Computed values

Sc₃Co₂Zn in P4/mmm
functional: MACE-MPA-0 (machine-learned potential)
cell volume: 99.20 Å³
number of formula units Z: 1

Hf6CO in C2/m
functional: r2SCAN meta-GGA
unit cell volume: 282.7 Å³
number of atoms in the cell: 16

SiGe in P3m1
functional: DFT-LDA
volume of the conventional unit cell: 123.7 Å³
number of formula units Z: 3

Ga4N2PAs in I-42m
functional: WC
unit cell volume: 259.7 Å³
number of formula units Z: 2

BiBr₃ in C2/m
functional: r2SCAN+D4
unit cell volume (16 atoms): 579.5 Å³
volume per atom: 36.22 Å³

rock-salt InN
functional: DFT (PBE)
unit cell volume: 104.4 Å³
number of formula units Z: 4

wurtzite HgTe in P63mc
functional: WC
volume of the unit cell: 138.6 Å³
number of formula units Z: 2
volume per atom: 34.66 Å³

Sr₂AgSn₃ in Pmm2
functional: r2SCAN meta-GGA
volume of the unit cell (6 atoms): 186.5 Å³

Fe₅Al₂ in R-3m
functional: SevenNet-0 (machine-learned potential)
volume of the conventional unit cell (hexagonal axes, Z = 3): 251.4 Å³

KBeGaAs₂ in C2/m
functional: r2SCAN meta-GGA
volume of the unit cell: 467.0 Å³
number of formula units Z: 4

CdZnS₂ in P-4m2
functional: BLYP
cell volume V: 98.18 Å³
number of formula units Z: 1
volume per atom: 24.55 Å³

ZnGa₃Al₄ in Pmna
functional: r2SCAN meta-GGA
volume of the conventional unit cell: 259.0 Å³
number of formula units Z: 2
volume per atom: 16.19 Å³

CrRuFe₂ in P4/mmm
functional: BEEF-vdW
remark: doubtful
unit cell volume (Z = 1): 49.53 Å³

Mg8Hg22BeRhSe32 in P1
functional: r2SCAN+rVV10
unit cell volume (Z = 1): 1764 Å³
volume per atom: 27.57 Å³

InGaAsSb in P3m1
functional: DFT (PBE)
cell volume V: 120.2 Å³
number of formula units Z: 1

double perovskite Sr₂LiReO₆ in Fm-3m
functional: SevenNet-l3i5 (machine-learned potential)
cell volume (40 atoms): 502.8 Å³

YRe₂SiC in Cmcm
functional: DFT (PBE)
cell volume V: 314.2 Å³
number of formula units Z: 4

TaMoS2Te2 in P-6m2
functional: vdW-DF-cx
unit cell volume: 129.3 Å³
number of formula units Z: 1
volume per atom: 21.55 Å³

LiPaO3 in I41/amd
functional: r2SCAN+rVV10
unit cell volume: 449.2 Å³
number of formula units Z: 8
volume per atom: 11.23 Å³

TaNi in Pnma
functional: PET-OMat-S (machine-learned potential)
unit-cell volume: 117.2 Å³
number of atoms in the cell: 8
volume per atom: 14.65 Å³

WMoS₂Se₂ in P-6m2
functional: r2SCAN+D3(BJ)
cell volume V: 114.9 Å³
number of formula units Z: 1

HgGa4As4S in R3m
functional: HSE06 hybrid DFT
unit-cell volume (hexagonal axes): 703.2 Å³
number of atoms in the cell: 30

Rb₃Fe₂S₄ in P2₁/m
functional: r2SCAN meta-GGA
unit cell volume (18 atoms): 506.7 Å³

Cr₂NiPd₉ in P4/mmm
functional: r2SCAN meta-GGA
volume of the unit cell: 173.9 Å³
number of atoms in the cell: 12

KIn₄S₅ in C2/m
functional: r2SCAN meta-GGA
unit cell volume: 1024 Å³
number of formula units Z: 4

ordered KZnSb₀.₅As₀.₅ in P-6m2
functional: r2SCAN+rVV10
cell volume V: 169.0 Å³
number of atoms in the cell: 6

SrSnO₃ in Imma
functional: r2SCAN meta-GGA
unit-cell volume: 266.7 Å³
number of atoms in the cell: 20
volume per atom: 13.34 Å³

LiVO(CO3) in P21/c
functional: r2SCAN+U
cell volume (28 atoms): 266.8 Å³
volume per atom: 9.530 Å³

La3Ge2N3O4 in I-4m2
functional: r2SCAN meta-GGA
volume of the conventional unit cell: 305.2 Å³
number of atoms in the cell: 24

half-Heusler LiCdP in F-43m
functional: rVV10
cell volume: 233.4 Å³
number of formula units Z: 4

SnGeSi6 in R3m
functional: PET-MAD-S 1.6 (machine-learned potential)
cell volume V (hexagonal axes): 530.2 Å³
number of formula units Z: 3

Y2HfO5 in Cc
functional: HSE06 hybrid DFT
unit cell volume: 433.9 Å³
number of atoms in the cell: 32